Computed values

La2Ir5Si4 in Fmmm was studied in r2SCAN, where its ρλ product along the least favorable axis equals 32.4 ×10⁻¹⁶ Ω m². Al2Ni4Zr in P2_1/m was studied in r2SCAN, where its ρλ product along the least favorable axis equals 26.1 ×10⁻¹⁶ Ω m². BaYB2O6 in C2/c was studied in r2SCAN, where its ρλ product along the least favorable axis equals 262 ×10⁻¹⁶ Ω m² and its spin polarization of the current equals -100 %. InZnAg3 in P-1 was studied in r2SCAN, where its ρλ product along the least favorable axis equals 18.4 ×10⁻¹⁶ Ω m². InRhSc in P-62m was studied in r2SCAN, where its ρλ product along the least favorable axis equals 18.4 ×10⁻¹⁶ Ω m². Within r²SCAN+rVV10, Bi2ZnLa in I4/mmm is found to have a ρλ product along the least favorable axis of 105 ×10⁻¹⁶ Ω m². Within r2SCAN, Zn2SrGe2 in P4/nmm is found to have a ρλ product along the least favorable axis of 119 ×10⁻¹⁶ Ω m². Within r2SCAN, Pt4La2GeSi3 in P-4m2 is found to have a ρλ product along the least favorable axis of 55.0 ×10⁻¹⁶ Ω m². Within r2SCAN, FeCo2 in P2/m is found to have a ρλ product along the least favorable axis of 8.26 ×10⁻¹⁶ Ω m² and a spin polarization of the current of 68 %. LuRhGe in Pnma was studied in r2SCAN, where its ρλ product along the least favorable axis equals 32.2 ×10⁻¹⁶ Ω m². Within r2SCAN, IrMoTi3 in Cmcm is found to have a ρλ product along the least favorable axis of 48.8 ×10⁻¹⁶ Ω m². Within r2SCAN, Ga5AuBa2 in Cmcm is found to have a ρλ product along the least favorable axis of 59.5 ×10⁻¹⁶ Ω m². Within r2SCAN, Dy3Tl5 in Cmcm is found to have a ρλ product along the least favorable axis of 25.9 ×10⁻¹⁶ Ω m². Within r2SCAN, Al3Cu2Mg9Si7 in P-6 is found to have a ρλ product along the least favorable axis of 131 ×10⁻¹⁶ Ω m². CrTiSb in Pnma was studied in r2SCAN, where its ρλ product along the least favorable axis equals 199 ×10⁻¹⁶ Ω m². Within r2SCAN, Ir2RhFe2Y2B4 in Fmmm is found to have a ρλ product along the least favorable axis of 34.0 ×10⁻¹⁶ Ω m².